Computed values

Crystal, Space group, Functional, Bulk modulus K [GPa]
ThSb₃N, "P2₁/m, #11", r2SCAN+rVV10, 49